First-principles data

Calculations on monoclinic C12H8AgN5S3 [C2] with rVV10 (remark: doubtful: it relaxed to a cell whose proportions differ from the given one's by over 8%) yield a cell volume V of 738.9 Å³ and a number of formula units Z of 2.
Calculations on orthorhombic InAl2N3 [Imm2] with GGA-PBEsol yield a cell volume of 145.3 Å³, a number of atoms in the cell of 12 and a volume per atom of 12.11 Å³.
Calculations on fcc calcium metal [Fm-3m] with PBE+D3(BJ) yield a conventional cell volume of 160.7 Å³, a number of atoms in the cell of 4 and a volume per atom of 40.17 Å³.
Calculations on monoclinic Cs2Mg2SnTe4 [C2/m] with HSE yield a volume of the conventional unit cell of 695.0 Å³, a number of formula units Z of 2 and a volume per atom of 38.61 Å³.
With GGA-PBEsol, we obtain for monoclinic NbMoW12Al2 [C2/m] a unit-cell volume of 499.7 Å³, a number of atoms in the cell of 32 and a volume per atom of 15.62 Å³.
With r²SCAN, we obtain for trigonal K3OsTa2O9 [P-3m1] a unit cell volume (15 atoms) of 186.2 Å³.
With TM, we obtain for tetragonal iridium dioxide [P4_2/mnm] a unit-cell volume of 64.75 Å³, a number of atoms in the cell of 6 and a volume per atom of 10.79 Å³.
Calculations on tetragonal Cs2ClBr [P4/mmm] with PET-OMAD-S (machine-learned potential) yield a unit-cell volume of 175.3 Å³ and a number of formula units Z of 1.
With r2SCAN+rVV10, we obtain for orthorhombic LaCu [Pnma] a unit cell volume (Z = 4) of 192.8 Å³.
With EAM (force field), we obtain for orthorhombic MgAl [Imma] a conventional cell volume (Z = 8) of 307.2 Å³.
Calculations on rhombohedral calcium hexafluoroplumbate(IV) [R-3] with r²SCAN yield a volume of the conventional unit cell (hexagonal axes) of 406.3 Å³ and a number of atoms in the cell of 24.
Calculations on Fe5Ni2 [I4/mmm] with r²SCAN yield a cell volume V of 161.3 Å³ and a number of atoms in the cell of 14.